Calculated properties

r²SCAN gives CaAuSn (Imm2) an electrons per atom (filled shells, Au 5d) of 9.7, a band centre from the Fermi level (filled shells, Au 5d) of -5.11 eV, an electrons per atom (filled shells, Sn 5s) of 1.6, a band centre from the Fermi level (filled shells, Sn 5s) of -7.95 eV, an electrons per atom (filled shells, Sn 5p) of 3.5 and a band centre from the Fermi level (filled shells, Sn 5p) of -3.04 eV.
r²SCAN gives Al2InLa5 (I4/mcm, no. 140) an electrons per atom (filled shells, In 5p) of 2.3, a band centre from the Fermi level (filled shells, In 5p) of -1.03 eV, an electrons per atom (filled shells, Al 3p) of 2.2 and a band centre from the Fermi level (filled shells, Al 3p) of -1.17 eV.
r²SCAN predicts that AlV6Sb (Amm2, no. 38) has an electrons per atom (filled shells, Sb 5p) of 3.7 and a band centre from the Fermi level (filled shells, Sb 5p) of -4.59 eV.
r²SCAN predicts that Cu2C2N3H2Br2 (C2/c, no. 15) has an electrons per atom (filled shells, Cu 3d) of 9.6, a band centre from the valence band top (filled shells, Cu 3d) of -1.69 eV, an electrons per atom (filled shells, C 2p) of 2.5, a band centre from the valence band top (filled shells, C 2p) of -6.52 eV, an electrons per atom (filled shells, N 2p) of 3.6 and a band centre from the valence band top (filled shells, N 2p) of -5.96 eV.
r²SCAN gives ZnCdSeS (P3m1, no. 156) an electrons per atom (filled shells, S 3p) of 5.2 and a band centre from the valence band top (filled shells, S 3p) of -2.31 eV.
r²SCAN gives CaCuGe3 (P2/m) an electrons per atom (filled shells, Cu 3d) of 9.7, a band centre from the Fermi level (filled shells, Cu 3d) of -3.88 eV, an electrons per atom (filled shells, Ge 4s) of 1.5, a band centre from the Fermi level (filled shells, Ge 4s) of -8.78 eV, an electrons per atom (filled shells, Ge 4p) of 3.1 and a band centre from the Fermi level (filled shells, Ge 4p) of -3.34 eV.
r²SCAN predicts that Ir3TaCa2 (P6_3/mmc, no. 194) has an electrons per atom (filled shells, Ta 5d) of 4.0, a band centre from the Fermi level (filled shells, Ta 5d) of -2.88 eV, an electrons per atom (filled shells, Ir 5d) of 8.2 and a band centre from the Fermi level (filled shells, Ir 5d) of -2.74 eV.
r²SCAN gives SnPd2BaAs (I4/mmm, no. 139) an electrons per atom (filled shells, Sn 5p) of 2.8, a band centre from the Fermi level (filled shells, Sn 5p) of -2.96 eV, an electrons per atom (filled shells, As 4s) of 1.7, a band centre from the Fermi level (filled shells, As 4s) of -11.06 eV, an electrons per atom (filled shells, As 4p) of 3.9 and a band centre from the Fermi level (filled shells, As 4p) of -3.23 eV.
r²SCAN gives MgBa4Sb3O12 (Im-3m, no. 229) an electrons per atom (filled shells, O 2p) of 5.1 and a band centre from the Fermi level (filled shells, O 2p) of -4.90 eV.
r²SCAN gives Y6PN2S2 (C2/m, no. 12) an electrons per atom (filled shells, S 3p) of 4.6 and a band centre from the Fermi level (filled shells, S 3p) of -5.12 eV.
r2SCAN+U gives AgMn6P7O24 (P2_1/m, no. 11) an electrons per atom (filled shells, O 2p) of 5.1 and a band centre from the valence band top (filled shells, O 2p) of -4.55 eV.
r²SCAN gives Cu3MnCr8Se16 (R3m) an electrons per atom (filled shells, Se 4p) of 4.6 and a band centre from the Fermi level (filled shells, Se 4p) of -3.07 eV.
r2SCAN+rVV10 gives Li2PoO3 (Cmme, no. 67) an electrons per atom (filled shells, Po 6p) of 1.9, a band centre from the valence band top (filled shells, Po 6p) of -3.83 eV, an electrons per atom (filled shells, O 2p) of 5.2 and a band centre from the valence band top (filled shells, O 2p) of -1.89 eV.
r2SCAN+rVV10 gives C12H13N3 (P-1) an electrons per atom (filled shells, C 2p) of 2.7, a band centre from the valence band top (filled shells, C 2p) of -5.47 eV, an electrons per atom (filled shells, H 1s) of 0.6, a band centre from the valence band top (filled shells, H 1s) of -5.64 eV, an electrons per atom (filled shells, N 2p) of 3.4 and a band centre from the valence band top (filled shells, N 2p) of -4.28 eV.
r2SCAN+U+rVV10 gives CoHgBr4 (P-42c, no. 112) an electrons per atom (filled shells, Hg 5d) of 10, a band centre from the valence band top (filled shells, Hg 5d) of -5.78 eV, an electrons per atom (filled shells, Co 3d) of 7.3, a band centre from the valence band top (filled shells, Co 3d) of -3.36 eV, an electrons per atom (filled shells, Br 4p) of 5.5 and a band centre from the valence band top (filled shells, Br 4p) of -1.75 eV.
r²SCAN predicts that InNaS2 (R-3m, no. 166) has an electrons per atom (filled shells, In 5s) of 0.9, a band centre from the valence band top (filled shells, In 5s) of -5.43 eV, an electrons per atom (filled shells, In 5p) of 1.5, an electrons per atom (filled shells, S 3p) of 4.9 and a band centre from the valence band top (filled shells, S 3p) of -1.64 eV.
r²SCAN gives Ga6NiCe (P4/mmm, no. 123) an electrons per atom (filled shells, Ce 5d) of 2.1, a band centre from the Fermi level (filled shells, Ce 5d) of -2.88 eV, an electrons per atom (filled shells, Ce 4f) of 1.2, a band centre from the Fermi level (filled shells, Ce 4f) of -0.48 eV, an electrons per atom (filled shells, Ni 3d) of 8.9 and a band centre from the Fermi level (filled shells, Ni 3d) of -2.24 eV.
r²SCAN predicts that AuRh2Ta (Pmmn, no. 59) has an electrons per atom (filled shells, Ta 5d) of 3.8, a band centre from the Fermi level (filled shells, Ta 5d) of -3.19 eV, an electrons per atom (filled shells, Rh 4d) of 8.3, a band centre from the Fermi level (filled shells, Rh 4d) of -2.80 eV, an electrons per atom (filled shells, Au 5d) of 9.5 and a band centre from the Fermi level (filled shells, Au 5d) of -5.46 eV.
r²SCAN gives AcAgSe2O8 (P-1, no. 2) an electrons per atom (filled shells, Se 4p) of 1.4, a band centre from the valence band top (filled shells, Se 4p) of -6.31 eV, an electrons per atom (filled shells, O 2p) of 4.8 and a band centre from the valence band top (filled shells, O 2p) of -3.22 eV.
r²SCAN gives Sn3ZnAg12 (P4/mmm, no. 123) an electrons per atom (filled shells, Sn 5p) of 3.2 and a band centre from the Fermi level (filled shells, Sn 5p) of -3.33 eV.
r²SCAN predicts that Zr3FeZn2 (Cmmm) has an electrons per atom (filled shells, Zr 4d) of 3.4, a band centre from the Fermi level (filled shells, Zr 4d) of -1.86 eV, an electrons per atom (filled shells, Fe 3d) of 6.9, a band centre from the Fermi level (filled shells, Fe 3d) of -1.82 eV, an electrons per atom (filled shells, Zn 3d) of 9.9 and a band centre from the Fermi level (filled shells, Zn 3d) of -7.26 eV.
r2SCAN+U gives RhGaMnO6 (P4_2nm, no. 102) an electrons per atom (filled shells, Rh 4d) of 6.7, a band centre from the Fermi level (filled shells, Rh 4d) of -3.91 eV, an electrons per atom (filled shells, O 2p) of 4.8 and a band centre from the Fermi level (filled shells, O 2p) of -3.37 eV.
r²SCAN predicts that GaZn8Mg3 (R3m, no. 160) has an electrons per atom (filled shells, Zn 3d) of 10, a band centre from the Fermi level (filled shells, Zn 3d) of -8.08 eV, an electrons per atom (filled shells, Ga 4s) of 1.8, a band centre from the Fermi level (filled shells, Ga 4s) of -6.11 eV, an electrons per atom (filled shells, Ga 4p) of 3.3 and a band centre from the Fermi level (filled shells, Ga 4p) of -3.68 eV.
r²SCAN gives Nb2C (P-3m1, no. 164) an electrons per atom (filled shells, Nb 4d) of 4.0, a band centre from the Fermi level (filled shells, Nb 4d) of -2.68 eV, an electrons per atom (filled shells, C 2p) of 3.2 and a band centre from the Fermi level (filled shells, C 2p) of -4.41 eV.